Simulation summary

Calculations on Ba-site K in benitoite-type BaSi₄O₉ with DD-RSH-CAM (remark: further charges may be stable) yield a luminescence band width at 300 K for capture of an electron by the defect with charge 0 of 0.97 eV.
With r²SCAN+U, we obtain for trigonal TlFeTeO₆ (P-31c) a net spin moment of 0.00 μB/atom.
Calculations on monoclinic ScNb₅C₆ (C2/m) with r2SCAN (remark: metallic, and in good metals electrons carry most of the heat) yield a ratio of bulk modulus to shear modulus of 1.37, a longitudinal speed of sound of 8.97 km/s, a speed of sound (transverse waves) of 5.45 km/s, an average sound speed v_avg of 6.02 km/s, a θ_D of 797 K and a minimum phonon thermal conductivity of 2.2 W/m·K.
With r2SCAN, we obtain for a neutral Bi vacancy in BiTeO4 (C2) (site 4c at 0.23 0.51 0.1, Bi-rich) an unrelaxed formation energy E_f of 8.35 eV and a change in total magnetic moment of 1 μB.
With r2SCAN, we obtain for tetragonal YbCr₄Al₈ (I4/mmm) an Yb 5d partial density of states at the Fermi level per eV per Yb atom of 0.20, an Yb 4f partial density of states at the Fermi level per eV per Yb atom of 2.19, a Cr 3d partial density of states at the Fermi level per eV per Cr atom of 0.28 and an Al 3p partial density of states at the Fermi level per eV per Al atom of 0.13.
Calculations on trigonal LiAgTc₂O₈ (P-3m1) with r2SCAN yield a mean atomic volume of 14.7 A^3/atom.
Calculations on tetragonal BaPd₂P₄ (I4/mmm) with HSE06 + spin-orbit coupling yield an intrinsic Seebeck coefficient at 300 K with DOS scattering of -1 μV/K, an intrinsic Seebeck coefficient at 600 K with DOS scattering of -11 μV/K and an intrinsic Seebeck coefficient at 900 K with DOS scattering of -15 μV/K.
With WC, we obtain for rhombohedral Sc₄InAl₃N₈ (R3m) a theoretical smallest direct gap of 1.101 eV.
With r²SCAN+rVV10, we obtain for a film of Ti₂O (0001) on Nb₃Pt (110) a work of separation of 4.89 J/m², a closest atomic contact across the interface of 2.49 angstrom and a Φ(Ti₂O) − Φ(Nb₃Pt) of -0.14 eV.
Calculations on antiperovskite Co₃SnC (Pm-3m) with r2SCAN yield an avg. on-site spring constant k of Co of 140 N/m, an avg. on-site spring constant k of Sn of 150 N/m and an avg. on-site spring constant k of C of 275 N/m.
Calculations on orthorhombic Ti₆Mn₅Fe (Immm) with r2SCAN yield an average QTAIM atomic volume of Ti of 10.5 Å3, an average QTAIM atomic volume of Mn of 17.0 Å3 and an average QTAIM atomic volume of Fe of 17.3 Å3.
With rev-vdW-DF2, we obtain for trigonal PtTaS₂Te₂ (P3m1) a mean density of states in a window of roughly ±0.2 eV centred on E_F of 0.578 states/eV per atom.